Simulation summary

- cubic TiH2: LAK cell volume 87.72 Å³, number of atoms in the cell 12